Computed values

HSE06 hybrid DFT run on CsLiO₄S (#62) finished: unit cell volume = 464.5 Å³, number of atoms in the cell = 28
r2SCAN meta-GGA run on Sc6C2Bi3 (I4/mmm) finished: volume of the conventional unit cell (Z = 2) = 479.6 Å³, volume per atom = 21.80 Å³
GGA-PBEsol run on GaTa (#65) finished: unit cell volume = 64.82 Å³, number of atoms in the cell = 4
PET-OMat-S (machine-learned potential) run on O₃PbSn (#148) finished: volume of the unit cell (hexagonal axes) = 537.2 Å³, number of formula units Z = 6, volume per atom = 17.91 Å³
rVV10 run on KF (Fm-3m) finished: cell volume V (Z = 4) = 149.9 Å³
GGA-PBE run on cubic TeZn finished: unit cell volume (Z = 4) = 235.8 Å³
r2SCAN meta-GGA run on Li₂MgO₆Ti₂ (#12) finished: unit cell volume = 217.6 Å³, number of formula units Z = 2, volume per atom = 9.890 Å³
GGA-PBEsol run on Al₃O₆V (#146) finished: cell volume V (hexagonal axes) = 268.5 Å³, number of atoms in the cell = 30
HISS run on C₄MoW₂Zr (#10) finished: volume of the unit cell = 84.96 Å³, number of atoms in the cell = 8
r2SCAN meta-GGA run on Ac₂Cl₂SSe (#115) finished: unit cell volume (6 atoms) = 182.5 Å³
r2SCAN meta-GGA run on La₂PdSi₃ (#69) finished: unit cell volume (Z = 8) = 1059 Å³
r²SCAN+rVV10 run on DyRbSe₄ (#125) finished: cell volume V (12 atoms) = 330.8 Å³
GGA-PBE run on CuSn4 (I4/mmm) finished: volume of the unit cell (10 atoms) = 245.1 Å³, volume per atom = 24.51 Å³
r2SCAN meta-GGA run on AgGaIn₃ (#64) finished: volume of the unit cell (40 atoms) = 922.0 Å³, volume per atom = 23.05 Å³
r2SCAN meta-GGA run on Ag₄Sb (#12) finished: volume of the unit cell = 189.9 Å³, number of formula units Z = 2, volume per atom = 18.99 Å³
rev-vdW-DF2 run on GaPd₂Zr (#225) finished: unit cell volume (16 atoms) = 264.6 Å³